First-principles data

compound  symmetry  functional  result
SnMgAg4Te4  #99  HSEsol  cell volume V (10 atoms) 242.9 Å³
AgZn6AlTe2S6  Cm  r²SCAN  volume of the unit cell 709.8 Å³; number of atoms in the cell 32; volume per atom 22.18 Å³
ScIn2B3N6  P31m  GGA-PBEsol  unit cell volume 120.3 Å³; number of formula units Z 1
AlSc3N4  #221  RPBE  unit-cell volume 88.81 Å³; number of formula units Z 1; volume per atom 11.10 Å³